- MgCd2Te3 [Cc], interstitial Fe: r²SCAN+rVV10, against HSE06's band edges donor level below the CBM 0.06 eV, deepest defect transition level, from the nearer of the VBM and CBM 0.79 eV